Computed values

TmVO4 (I41/amd) was studied in HSE06, where its electronic permittivity equals 3.83, its refractive index equals 1.96, its birefringence equals 0.174, its reflectance below the gap equals 0.105 and its electronic polarisability equals 8.88 Å³ per formula unit.